First-principles data

1. ZrNb₂N₂ (P6₃/mmc, no. 194): r2SCAN magnetic moment 0.00 μB/formula unit
2. Rb2LiFeF6 (R-3m): r2SCAN (remark: other calculations of this phase find no net moment) magnetic moment 5.0 μB/formula unit